[r2SCAN+D3] a-Ge26Se37Te37 (remark: a learned potential made the glass): calculated electronic band gap ignoring tail states = 1.205 eV
[DFT-HSE06] amorphous As24Si11.5Sb11S53.5 (remark: a learned potential made the glass): calculated electronic band gap ignoring tail states = 2.66 eV
[DFT-HSE06] a-As59S41 (remark: a learned potential made the glass): calculated electronic band gap ignoring tail states = 2.277 eV
[DFT-HSE06] a-As23Ge32Se45 (remark: a learned potential made the glass): calculated electronic band gap ignoring tail states = 1.804 eV
[DFT-HSE06] a-As54Te46 (remark: a learned potential made the glass): calculated electronic band gap ignoring tail states = 1.340 eV